crystal & space group & theory & result \\
\hline
Sr4SeTe2S & Cmmm & HISS+SOC & conventional cell volume 534.5 Å³; number of formula units Z 2; volume per atom 33.41 Å³ \\
Bi$_2$O$_2$ClI & P4mm & WC & conventional cell volume (6 atoms) 128.4 Å³; volume per atom 21.40 Å³ \\
Ta$_3$W$_2$Ru & P3m1 & MS2 & conventional cell volume 96.72 Å³; number of atoms in the cell 6 \\
RuIrInSn$_3$ & R3m & DFT (r2SCAN) & conventional cell volume (hexagonal axes) 383.2 Å³; number of atoms in the cell 18 \\